orthorhombic AlBa3 in Pnma | r²SCAN | magnetisation 0.056 T | spin polarisation at Fermi level -89 %
Eu2YbWO6 in C2/m | r2SCAN+U | magnetisation 1.19 T | spin polarisation at Fermi level 100 %
tetragonal CoHf2B2 in P4/mbm | r²SCAN | magnetisation 0.24 T | spin polarisation at Fermi level 41 %
tetragonal AlNi4Fe3 in I4/mmm | r²SCAN | magnetisation 1.41 T | spin polarisation at Fermi level -36 %
tetragonal RhNi2Zr in P4/mmm | r²SCAN | magnetisation 0.13 T | spin polarisation at Fermi level -68 %
orthorhombic GaNi5Fe2 in Fmmm | r²SCAN | magnetisation 1.09 T | spin polarisation at Fermi level -46 %
trigonal MgLi2Rb3F9 in P-3m1 | r²SCAN | magnetisation 0.11 T | spin polarisation at Fermi level -100 %
hexagonal Ga3VTi5 in P63/mcm | r²SCAN | magnetisation 0.12 T | spin polarisation at Fermi level -10 %
orthorhombic Mn6NbTi5 in Immm | r²SCAN | magnetisation 0.30 T | spin polarisation at Fermi level -77 %
CsPuSe2 in R-3m | r2SCAN+rVV10 | magnetisation 0.43 T
tetragonal Mn5V4Zr in P4/mmm | r²SCAN | magnetisation 0.30 T | spin polarisation at Fermi level -9 %
orthorhombic MoYO3 in Pnma | r2SCAN+U | magnetisation 0.00 T | lead of parallel spins over the best other order -59 meV per magnetic atom
rhombohedral Pu2CaF7 in R-3m | r2SCAN+U | magnetisation 0.79 T | spin polarisation at Fermi level 100 %
hexagonal Pd3Y7 in P63mc | r²SCAN | magnetisation 0.11 T | spin polarisation at Fermi level 25 %
monoclinic Pd4Ni3Fe in C2/m | r²SCAN | magnetisation 0.79 T | spin polarisation at Fermi level -70 %
Ba3SrIr2O9 in P-3m1 | r²SCAN | magnetisation 0.21 T | spin polarisation at Fermi level -100 %
EuPa2O6 in P-3m1 | r²SCAN | magnetisation 0.66 T | spin polarisation at Fermi level 95 %
tetragonal AlNi12Zr3 in P4/mmm | r²SCAN | magnetisation 0.013 T | spin polarisation at Fermi level -56 %
monoclinic Al2Y4P in C2/m | r²SCAN | magnetisation 0.093 T | spin polarisation at Fermi level 5 %
orthorhombic Sn3GaBa4 in Pmm2 | r²SCAN | magnetisation 0.019 T | spin polarisation at Fermi level -44 %
orthorhombic CrSrN3 in Cmcm | r²SCAN | magnetisation 0.17 T | spin polarisation at Fermi level 69 %
Pb3EuCl8 in R-3m | r2SCAN+rVV10 | magnetisation 0.23 T | spin polarisation at Fermi level 76 %
trigonal AgNiSr6 in P-31c | r²SCAN | magnetisation 0.001 T | spin polarisation at Fermi level -7 %
Cu2MnCr3O8 in R-3m | r2SCAN+U | magnetisation 0.89 T | spin polarisation at Fermi level 100 %